Calculations on francium yttrium copper chloride (Fr2YCuCl6) in Fm-3m with r2SCAN+rVV10 yield a Vzz(Fr) of 0.00 ×10²¹ V/m², a Vzz(Y) of 0.00 ×10²¹ V/m², a Vzz(Cu) of 0.00 ×10²¹ V/m², a Vzz(Cl) of 6.84 ×10²¹ V/m², a Cl-site field-gradient asymmetry parameter of 0.00 and a magnitude of the Cl quadrupole coupling constant of 13.5 MHz.
Calculations on La3Pd2AgIn3 intermetallic in P-62m with r2SCAN meta-GGA yield a Vzz(La) of -5.12 ×10²¹ V/m², a La-site field-gradient asymmetry parameter of 0.23, a magnitude of the La quadrupole coupling constant of 25.5 MHz, a frequency of the uppermost La NQR line of 5.44 MHz, a Vzz(Pd) of 16.9 ×10²¹ V/m² and a Pd-site field-gradient asymmetry parameter of 0.00.
Calculations on FePdGa2 intermetallic in P4/mmm with r2SCAN meta-GGA yield a Vzz(Fe) of 3.86 ×10²¹ V/m², a Fe-site field-gradient asymmetry parameter of 0.00, a Vzz(Ga) of 0.78 ×10²¹ V/m², a Ga-site field-gradient asymmetry parameter of 0.00, a magnitude of the Ga quadrupole coupling constant of 3.23 MHz and a frequency of the uppermost Ga NQR line of 1.62 MHz.
Calculations on CaRh2In9 intermetallic in P6/mmm with r2SCAN meta-GGA yield a Vzz(Ca) of -0.33 ×10²¹ V/m², a Ca-site field-gradient asymmetry parameter of 0.00, a magnitude of the Ca quadrupole coupling constant of 0.330 MHz and a frequency of the uppermost Ca NQR line of 0.071 MHz.